{"formula": "Cu2ZnGeTeS3", "sg": "Cm, No. 8", "xc": "DFT (PBEsol)", "unit cell volume (Z = 2) [Å³]": 320.6}